DFT results

| formula | space group | system | functional | result |
|---|---|---|---|---|
| Au3Ag2In4 | P3m1 | In(Au)^× (next to 4 Ag and 4 In), 36 atoms per supercell | r²SCAN+SOC | near-Fermi-level density of states (DOS, window half-width ≈ 0.4 eV) 0.331 states/eV per atom |
| CuWS4 | C2/c | - | DFT (LDA) | near-Fermi-level density of states (DOS, window half-width ≈ 0.4 eV) 0.499 states/eV per atom |
| Ca2ZrPt3Ge4 | P-4m2 | Va(Pt)^× (8-fold site), 30 atoms per supercell | DFT-PBEsol | near-Fermi-level density of states (DOS, window half-width ≈ 0.4 eV) 0.478 states/eV per atom |
| HfZr2Rh2NiAl3 | Cm | neutral Al vacancy (site 1 of 2), 27-atom cell | DFT (r2SCAN) | near-Fermi-level density of states (DOS, window half-width ≈ 0.4 eV) 0.537 states/eV per atom |
| La2NiAg | P2_1/m | Va(Ag)^×, 32 atoms per supercell | r²SCAN+SOC | near-Fermi-level density of states (DOS, window half-width ≈ 0.4 eV) 0.859 states/eV per atom |
| Mo4Cr5 | I4/mmm | Va(Cr)^× (8-fold site), 27 atoms per supercell | DFT (LDA) | near-Fermi-level density of states (DOS, window half-width ≈ 0.4 eV) 0.800 states/eV per atom |
| NiIn2 | I4/mcm | - | r²SCAN+rVV10 | near-Fermi-level density of states (DOS, window half-width ≈ 0.4 eV) 0.467 states/eV per atom |
| Sr9Cd4Bi9 | Pbam | biaxially strained by +2% in the (010) plane | DFT-PBEsol | near-Fermi-level density of states (DOS, window half-width ≈ 0.4 eV) 0.289 states/eV per atom; strain energy per atom 4.953 meV/atom; direction-averaged in-plane stress σip (positive for tension) 1.127 GPa |